Calculated properties

We ran r2SCAN with HSE06 band edges on hydrogen at an interstitial site (H_{i}) in calcium titanium silicate (C2/c) (in the growth regime where the defect forms most readily) (remark: further charges may be stable) and found that its formation energy in the +1 charge state with the Fermi level at the valence band maximum is -2.53 eV, its formation energy in the 0 charge state with the Fermi level at the valence band maximum is 1.36 eV and its formation energy in the -1 charge state with the Fermi level at the valence band maximum is 6.74 eV.